With HSE06, we obtain for a substitutional B impurity at the Si site next to an O interstitial in β-Si3N4 (remark: B_Si–O_i(0) can rearrange into a lower defect; B_Si–O_i can rearrange into a lower defect) a total magnetic moment in charge state 0 of 1 μB.